Calculated properties

Task: estimate the r²SCAN result for KTlBeF₆ (P2₁/m).
Answer: theoretical Eg^dir (with SOC) 4.04 eV

Q: What does r²SCAN give for YPt₂Cu (P4/mmm)?
A: The zz component of the Y electric-field-gradient tensor in its principal axis system is -4.24 ×10²¹ V/m², the EFG asymmetry parameter η at the Y site is 0.00, the zz component of the Cu electric-field-gradient tensor in its principal axis system is -3.29 ×10²¹ V/m², the EFG asymmetry parameter η at the Cu site is 0.00, the magnitude of the Cu quadrupole coupling constant is 17.5 MHz and the highest zero-field quadrupole resonance frequency of the Cu nuclei is 8.76 MHz.

Q: What does r²SCAN + spin-orbit coupling give for holes in MgHfPd2Bi2 (I-42d) (remark: The undoped crystal's own electrons and holes change the coefficient by 10 μV/K or more up to 10¹⁹ per cm³ at 300 K, up to 10²⁰ at 600 K and up to 10²⁰ at 900 K, and the second set's often at heavier doping and lower temperature too. Those values hang on the overlap, and on giving electrons and holes the same relaxation time. HSE06 gives these bands no gap)?
A: The maximum PF/τ at 600 K with a Seebeck coefficient of at least 100 μV/K in magnitude is 13 ×10¹⁰ W/(m K² s) and the maximum PF/τ at 900 K with a Seebeck coefficient of at least 100 μV/K in magnitude is 32 ×10¹⁰ W/(m K² s).

Q: What does r²SCAN give for a pair made of a B substitutional on Si and a B substitutional on Si in 3C-carborundum?
A: The pair binding energy (B_Si (q = -1) + B_Si (q = -1) → (B_Si-B_Si) (q = -2), energy released on pairing) is -0.53 eV.

Task: estimate the r²SCAN result for a-Ta₁₆.₅Zr₁₄.₁O₆₉.₄ (remark: a learned potential made the glass).
Answer: dielectric constant κ (static) 22.092

Task: estimate the r²SCAN+U result for Er-211 (BaEr₂CuO₅) (Pnma).
Answer: Néel temperature excluding 4f moments 15 K, mean-field ordering temperature excluding 4f moments 28 K, Curie–Weiss temperature excluding 4f moments -31 K, total magnon bandwidth W_mag 16 meV and maximum spin-wave velocity 12 km/s

Task: estimate the HSE06 result for the (11-20) surface of HfTiAsP (P-3m1) (3.6 Å film).
Answer: theoretical band gap Eg 0.0 eV

Q: What does r²SCAN+rVV10 give for KBiCu₂Cl₆ (R3̄)?
A: The dNN(Cu–Cl) is 2.21 Å, the dNN(Bi–Cl) is 2.73 Å and the dNN(K–Cl) is 3.05 Å.

Q: What does r²SCAN give for LaCoP (P6₃/mmc)?
A: The elastic stiffness C11 is 179 GPa, the elastic stiffness C12 is 96.3 GPa, the elastic stiffness C13 is 67.5 GPa, the elastic stiffness C33 is 158 GPa and the elastic stiffness C44 is 47.8 GPa.

Task: estimate the r²SCAN result for L12 Pt₃Ag.
Answer: avg. on-site spring constant k of Pt 154 N/m and avg. on-site spring constant k of Ag 168 N/m

Q: What does r²SCAN+rVV10 give for the ZnSb₂ (102) surface (P4₃2₁2)?
A: The specific surface energy is 0.7 J m-2.

Q: What does PBEsol give for the (100) surface of HfTiCu (P4/nmm) (7.6 Å film)?
A: The density of states N(E) averaged over approximately EF ± 0.2 eV is 1.135 states/eV per atom.

Task: estimate the r²SCAN with HSE06's shift result for amorphous Al75Ba25 oxide (remark: a learned potential made the glass).
Answer: theoretical Tauc gap 5.538 eV and refractive index (633 nm) 1.693

Q: What does SG4 give for La₃Al₂ (Immm)?
A: The Debye temperature derived from elastic moduli is 241.0 K.

Task: estimate the HSEsol+SOC result for ScPtPd2 (P4/mmm).
Answer: lowest optical phonon frequency at Γ (imaginary shown as negative) 132.3 cm-1

Task: estimate the r²SCAN result for TiPd₄Au₄ (I4/mmm).
Answer: reflectance (λ = 450 nm) 67 %, reflectance (λ = 550 nm) 63 %, reflectance (λ = 633 nm) 70 % and reflectance (λ = 650 nm) 70 %